DFT results

Compound & Space group & Functional & Result \\
\hline
V$_{3}$Fe & P4/mmm & r²SCAN & bare conduction-electron plasma energy E$_{p}$ 5.24 eV; minimum principal-axis bare plasma energy ħω_p,min 4.93 eV; lowest plasmon energy 10.77 eV; plasmonic FOM (−Re ε/Im ε) at 633 nm 0.12; percentage of solar radiation absorbed by an opaque slab 36 %; VLT (10 nm film) 17 % \\
CaAgSn2 & P4/mmm & r²SCAN & bare conduction-electron plasma energy E$_{p}$ 6.96 eV; minimum principal-axis bare plasma energy ħω_p,min 5.92 eV; lowest plasmon energy 12.53 eV; plasmonic FOM (−Re ε/Im ε) at 633 nm 0.93; percentage of solar radiation absorbed by an opaque slab 25 %; VLT (10 nm film) 26 % \\
Zn$_{2}$Ga$_{2}$Al$_{3}$ & P-1 & r²SCAN & bare conduction-electron plasma energy E$_{p}$ 9.24 eV; minimum principal-axis bare plasma energy ħω_p,min 8.38 eV; lowest plasmon energy 14.03 eV; plasmonic FOM (−Re ε/Im ε) at 633 nm 1.3; percentage of solar radiation absorbed by an opaque slab 15 %; VLT (10 nm film) 10 % \\
LaRhIn$_{2}$ & Cmcm & r²SCAN & bare conduction-electron plasma energy E$_{p}$ 3.76 eV; minimum principal-axis bare plasma energy ħω_p,min 3.66 eV; lowest plasmon energy 12.55 eV; percentage of solar radiation absorbed by an opaque slab 47 %; VLT (10 nm film) 21 %; bandwidth of hyperbolic dispersion 0.00 eV \\
La$_{2}$MgRuC & P4/mmm & r²SCAN & bare conduction-electron plasma energy E$_{p}$ 3.57 eV; minimum principal-axis bare plasma energy ħω_p,min 3.38 eV; lowest plasmon energy 5.68 eV; plasmonic FOM (−Re ε/Im ε) at 633 nm 0.19; percentage of solar radiation absorbed by an opaque slab 44 %; VLT (10 nm film) 29 % \\
Y$_{2}$As & Cmcm & r²SCAN+rVV10 & bare conduction-electron plasma energy E$_{p}$ 3.07 eV; minimum principal-axis bare plasma energy ħω_p,min 2.27 eV; lowest plasmon energy 14.65 eV; percentage of solar radiation absorbed by an opaque slab 53 %; VLT (10 nm film) 46 %; bandwidth of hyperbolic dispersion 0.00 eV \\
Ba$_{2}$Rh$_{3}$AuSn$_{4}$ & P-4m2 & r²SCAN & bare conduction-electron plasma energy E$_{p}$ 3.87 eV; minimum principal-axis bare plasma energy ħω_p,min 2.23 eV; lowest plasmon energy 11.23 eV; plasmonic FOM (−Re ε/Im ε) at 633 nm 0.60; percentage of solar radiation absorbed by an opaque slab 38 %; VLT (10 nm film) 41 % \\
Y4CuTe2Se & P2/m & r²SCAN+rVV10 & bare conduction-electron plasma energy E$_{p}$ 2.61 eV; minimum principal-axis bare plasma energy ħω_p,min 2.21 eV; lowest plasmon energy 15.36 eV; percentage of solar radiation absorbed by an opaque slab 58 %; VLT (10 nm film) 59 %; bandwidth of hyperbolic dispersion 0.00 eV \\
Zr$_{3}$Ru$_{5}$B$_{2}$ & P4/mbm & r²SCAN & bare conduction-electron plasma energy E$_{p}$ 3.46 eV; minimum principal-axis bare plasma energy ħω_p,min 3.31 eV; lowest plasmon energy 14.42 eV; percentage of solar radiation absorbed by an opaque slab 46 %; VLT (10 nm film) 17 %; bandwidth of hyperbolic dispersion 0.00 eV \\
Ti5Ta2Nb & Fmm2 & r²SCAN & bare conduction-electron plasma energy E$_{p}$ 4.24 eV; minimum principal-axis bare plasma energy ħω_p,min 4.08 eV; lowest plasmon energy 18.68 eV; plasmonic FOM (−Re ε/Im ε) at 633 nm 0.03; percentage of solar radiation absorbed by an opaque slab 38 %; VLT (10 nm film) 22 % \\
La$_{5}$Ir$_{3}$In$_{2}$ & I2$_{1}$3 & r²SCAN & bare conduction-electron plasma energy E$_{p}$ 1.68 eV; lowest plasmon energy 11.63 eV; percentage of solar radiation absorbed by an opaque slab 49 %; VLT (10 nm film) 27 %; interband ε$_{2}$ averaged over 800–2500 nm 30 \\
SrRh & P63/mmc & r²SCAN & bare conduction-electron plasma energy E$_{p}$ 4.87 eV; minimum principal-axis bare plasma energy ħω_p,min 1.55 eV; lowest plasmon energy 8.42 eV; interband threshold energy E$_{ib}$ 0.45 eV; plasmonic FOM (−Re ε/Im ε) at 633 nm 0.37; percentage of solar radiation absorbed by an opaque slab 49 % \\